According to DFT (LDA), Cd₂Ga₈Sb₈TeS (space group Pm) (remark: doubtful: it includes the strain energy of another functional's geometry) has a CdGa₄Sb₄S–CdGa₄Sb₄Te mixing energy (R3m endmembers as reference) of -1.071 meV atom⁻¹.

According to RPBE, the (101̄3) face of ScMn₆Sn₆ (space group P6/mmm) (remark: perhaps lowered by a distortion) has a γ_surf of 0.98 J m-2.

At the GAM level, the (001) face of InAu₃Sn (space group Pmmn) (film thickness 9.8 Å) shows a work function Φ of 4.20 eV.

According to r²SCAN+U, ZnCrP2O7 (space group P-1) has an average on-site force constant of Zn of 125 N/m, an average on-site force constant of Cr of 211 N/m, an average on-site force constant of P of 1010 N/m and an average on-site force constant of O of 366 N/m.

According to DFT-r2SCAN, BaZn2Al2 (space group P4/mmm) has an atomic volume of 22.2 Å³ per atom.

At the r²SCAN+U level, LiPbWF₈ (space group I4̄) shows an effective density of states for holes at T = 300 K of 9.9e+19 per cm³, an E(VB) − E(VB−1) in the spin channel of the valence-band maximum of 1.80 eV and a separation of the valence-band edges of the two spin channels of 1.71 eV.

According to DFT-HSE06, Sb_Si (next to 3 Co, 5 Hf and 1 Si) in Hf₃CoSi₃ (space group C2/m) (8.33% Sb-doped) (remark: doubtful: the average over energy may be far from the value at the Fermi level itself, and can even change the other way) has an average DOS within approximately ±0.4 eV of the Fermi level of 0.369 states/eV per atom.

At the DFT-r2SCAN level, BaPt₅Sn₂ (space group Immm) shows a Ba 5d projected DOS at the Fermi level (states/eV per Ba atom) of 0.44, a Pt 5d projected DOS at the Fermi level (states/eV per Pt atom) of 0.47, a Sn 5s projected DOS at the Fermi level (states/eV per Sn atom) of 0.051 and a Sn 5p projected DOS at the Fermi level (states/eV per Sn atom) of 0.50.